Simulation summary

| compound | space group | method | CIELAB lightness L* | a* coordinate in CIELAB color space | yellowness (b*) | C*_ab |
|---|---|---|---|---|---|---|
| Zr10GeBi6 | P-31m | r²SCAN | 75 | 1 | 4 | 4 |
| As2Ca3InN | Immm | r²SCAN | 64 | 1 | -10 | 10 |
| IrMg6Zn5 | P2/m | r²SCAN | 90 | 1 | 2 | 2 |
| BBiPd3 | Pm-3m | r²SCAN | 78 | -5 | -7 | 9 |
| trinickel silicide | Pmmn | r²SCAN | 81 | 0.00 | 5 | 5 |
| InLaNi | Pnma | r²SCAN | 79 | -2 | 1 | 2 |
| HgYb | Pm-3m | r²SCAN | 80 | 6 | -1 | 6 |
| Al3Ge2Sr3Zn | P-62m | r²SCAN | 81 | -1 | 0.00 | 1 |